* INaPb2Se6 [Fm-3m]: SevenNet-0 (machine-learned potential) unit-cell volume (40 atoms) 1170 Å³